Ca2MnIr4Si3 (P-4m2) / r2SCAN / average Bader volume of Ca 12.5 Å^3 / average Bader volume of Mn 11.6 Å^3 / average Bader volume of Ir 24.6 Å^3 / average Bader volume of Si 11.5 Å^3
Cs2 I1 N3 (P4/mbm) / HSE06 / CBM effective mass 0.66 m0
Au1 Pd2 Zr1 (Pmmn) / r2SCAN / Vzz(Zr) 4.31 ×10²¹ V/m² / Zr quadrupolar asymmetry parameter ηQ 0.07 / magnitude of e²qQ/h at the Zr site 18.3 MHz / highest Zr NQR frequency 5.50 MHz / Vzz(Pd) -1.13 ×10²¹ V/m²
Al2 Cu1 Ir2 Zn1 Zr3 (Amm2) / r2SCAN / bare conduction-electron plasma energy Ep 3.62 eV / lowest unscreened intraband plasma energy over electric-field directions 1.81 eV / lowest-energy plasmon 16.50 eV / plasmonic FOM (−Re ε/Im ε) at 633 nm 0.02 / solar absorptance at zero transmittance 41 % / light transmittance τv of a 10 nm layer 18 %